First-principles data

crystal & symmetry & system & functional & remark & result \\
\hline
Nb3Cs2O5Cl7 & C2/c, #15 & - & r²SCAN+rVV10 & - & single-crystal elastic constant C44 26.7 GPa; single-crystal elastic constant C55 14.2 GPa; single-crystal elastic constant C66 17.2 GPa; single-crystal elastic constant C15 0.4 GPa; single-crystal elastic constant C25 -12.0 GPa; single-crystal elastic constant C35 -18.0 GPa \\
NbBa2F8 & Cm, #8 & - & r²SCAN & - & single-crystal elastic constant C46 -2.9 GPa \\
CsH3P2O7·H2O & P-1 & - & r²SCAN & - & B/G ratio 2.08; longitudinal sound velocity 3.45 km/s; transverse elastic wave velocity v_t 1.87 km/s; mean acoustic wave velocity 2.08 km/s; T_D 269 K; minimum lattice contribution to the thermal conductivity 0.75 W m-1 K-1 \\
Fe2SBr2 & Cm, #8 & - & r²SCAN+rVV10 & - & min(E_non-FM) − E_FM -112 meV per magnetic atom \\
Sn4GaMg5 & P4/mmm, #123 & - & r²SCAN & - & ε″ (interband, 0.5 eV) 80; ε″ (interband, 0.75 eV) 41; ε″ (interband, 1 eV) 13; ε″ (interband, 1.25 eV) 6.0; ε″ (interband, 1.5 eV) 3.6; ε″ (interband, 2 eV) 24 \\
Sr3Ir4Ga4 & I-43m & - & r²SCAN & metallic, and in good metals electrons carry most of the heat & electronic part of the thermal conductivity at 300 K derived from the electrical resistivity via the W–F law 9.4 W m-1 K-1; B/G ratio 2.40; longitudinal sound velocity 4.26 km/s; transverse elastic wave velocity v_t 2.21 km/s; mean acoustic wave velocity 2.47 km/s; T_D 266 K; minimum lattice contribution to the thermal conductivity 0.63 W m-1 K-1 \\
Ag5Se & P-62m, #189 & - & r²SCAN & - & lattice parameter a 5.123 Å; lattice parameter c 4.771 Å \\
C7H3F2N & P21/m, #11 & - & G0W0+BSE & - & lowest direct exciton binding energy 1.704 eV; E_X (lowest bright state) 4.320 eV; index of refraction at 589 nm (excitons included) 1.696 \\
Ru3ScGe & Pnma, #62 & - & r²SCAN & - & mean atomic volume 15 Å³/atom \\
RbNaZrBr6 & P-31c & - & r²SCAN+rVV10 & - & mean Bader atomic volume of rubidium 29.5 Å^3; mean Bader atomic volume of sodium 9.5 Å^3; mean Bader atomic volume of zirconium 12.7 Å^3; mean Bader atomic volume of bromine 43.0 Å^3 \\
NiMnSe2O8 & P-3m1, #164 & - & mTASK & not the ground state & magnetization M 0.6 μB/atom \\
ScMgON & P4/mmm, #123 & - & r²SCAN & - & energy separation between the two highest valence bands 0.00 eV \\
Ru5CoTa2 & I4/mmm, #139 & at 6 GPa & HSE06 & - & mean atomic volume 14 Å³/atom \\
Cu2CaSr3O6 & Cm, #8 & - & r²SCAN & - & NN Cu–O separation 1.93 Å; NN Ca–O separation 2.44 Å; NN Sr–O separation 2.45 Å \\
Mo2MgO4 & Fd-3m, #227 & temperature: 300, grain: 50, mass of: Mo, mass: 27.0 & Boltzmann equation in r²SCAN+U, with Mo's mass set to 27 & - & average phonon linewidth-to-frequency ratio at 300 K from the r2SCAN+U Boltzmann transport equation with the mass of one element modified 0.45 %; relative coherence contribution to the lattice thermal conductivity at 300 K (BTE, r2SCAN+U, mass of one element modified) 2.44 %; 4ph share of the total scattering rate of heat-carrying phonons at 300 K (r2SCAN+U phonon BTE, mass substitution on one element) 11.5 %; κ-weighted median phonon MFP at 300 K with mass substitution on one element (Boltzmann transport, r2SCAN with Hubbard U) 84.9 nm \\
Ni3CoCa2 & C2/m, #12 & +1.2% uniaxial strain along [010] & PBEsol+DMFT & - & largest long-lived d-shell local moment in the paramagnetic state 0.664 Bohr magnetons; largest instantaneous d-shell magnetic moment 1.455 Bohr magnetons; m*/m_band 1.911 \\